{"formula": "SnSi₅", "sg": "P3m1, trigonal", "xc": "GFN1-xTB (tight binding)", "unit-cell volume [Å³]": 140.3, "number of formula units Z": 1}
{"formula": "C₁₁H₇ClO₃", "sg": "P-1, triclinic", "xc": "r2SCAN+rVV10", "unit-cell volume (Z = 2) [Å³]": 439.1, "volume per atom [Å³]": 9.980}
{"formula": "LaFeSi", "sg": "P4/nmm", "xc": "r2SCAN+rVV10", "unit-cell volume [Å³]": 122.0, "number of atoms in the cell": 6}
{"formula": "MoTiS₄", "sg": "Cmmm, orthorhombic", "xc": "r2SCAN meta-GGA", "unit-cell volume (Z = 2) [Å³]": 228.8}
{"formula": "TiWCN", "sg": "R3m, rhombohedral", "xc": "DFT (PBE)", "unit-cell volume (hexagonal axes, 12 atoms) [Å³]": 121.9, "volume per atom [Å³]": 10.16}
{"formula": "TaWSe₂Te₂", "sg": "P3m1, trigonal", "xc": "rVV10", "unit-cell volume (Z = 1) [Å³]": 148.7}
{"formula": "CdZnO2", "sg": "P3m1", "xc": "DFT-LDA", "unit-cell volume (4 atoms) [Å³]": 54.04}
{"formula": "BaZn₂BiAs", "sg": "Pnma, orthorhombic", "xc": "r2SCAN+D3", "unit-cell volume (20 atoms) [Å³]": 517.4}
{"formula": "Cd₂SePo", "sg": "I-42d, tetragonal", "xc": "r2SCAN meta-GGA", "unit-cell volume (16 atoms) [Å³]": 532.9, "volume per atom [Å³]": 33.31}
{"formula": "C15 ZrCr2", "sg": "Fd-3m", "xc": "rVV10", "unit-cell volume (24 atoms) [Å³]": 368.4}
{"formula": "HgCdSe₂", "sg": "R3m, rhombohedral", "xc": "DFT-LDA", "unit-cell volume (hexagonal axes) [Å³]": 333.7, "number of formula units Z": 3, "volume per atom [Å³]": 27.81}
{"formula": "NaNCO", "sg": "R3m, rhombohedral", "xc": "DFT (PBEsol)", "unit-cell volume (hexagonal axes, Z = 3) [Å³]": 170.2, "volume per atom [Å³]": 14.19}
{"formula": "Ba₂HfSnS₆", "sg": "Pmn2₁, orthorhombic", "xc": "SevenNet-l3i5 (machine-learned potential)", "unit-cell volume (Z = 2) [Å³]": 528.4}
{"formula": "zinc blende BeTe", "xc": "r2SCAN0", "unit-cell volume [Å³]": 179.1, "number of formula units Z": 4, "volume per atom [Å³]": 22.39}
{"formula": "PtPdAgZn", "sg": "Pmmm", "xc": "HSEsol", "unit-cell volume (4 atoms) [Å³]": 59.18}
{"formula": "Li2ScBO4", "sg": "I-4", "xc": "DFT (PBEsol)", "unit-cell volume [Å³]": 154.3, "number of formula units Z": 2, "volume per atom [Å³]": 9.645}
{"formula": "NbTaC₂", "sg": "P3m1, trigonal", "xc": "DFT (PBEsol)", "unit-cell volume [Å³]": 220.3, "number of atoms in the cell": 16}
{"formula": "Th₃N₄", "sg": "R-3m, rhombohedral", "xc": "DFT (PBE)", "unit-cell volume (hexagonal axes, Z = 3) [Å³]": 358.7}
{"formula": "Ba2Pt2Ga2SnPbGe2", "sg": "C2", "xc": "optB88-vdW", "unit-cell volume [Å³]": 499.5, "number of atoms in the cell": 20, "volume per atom [Å³]": 24.98}
{"formula": "CsMnBr₃", "sg": "P6₃/mmc, hexagonal", "xc": "PBE+U", "unit-cell volume (10 atoms) [Å³]": 355.9}
{"formula": "cubic BaTiO3", "sg": "Pm-3m", "xc": "DFT-LDA", "unit-cell volume (Z = 1) [Å³]": 61.15}
{"formula": "LuOs₂Al₁₀", "sg": "Cmcm, orthorhombic", "xc": "r2SCAN meta-GGA", "unit-cell volume (Z = 4) [Å³]": 831.5, "volume per atom [Å³]": 15.99}
{"formula": "Ba₂H₃I", "sg": "P-3m1, trigonal", "xc": "r2SCAN meta-GGA", "unit-cell volume (6 atoms) [Å³]": 142.7}
{"formula": "rock salt InAs", "xc": "PET-MAD-S 1.6 (machine-learned potential)", "unit-cell volume [Å³]": 183.8, "number of atoms in the cell": 8}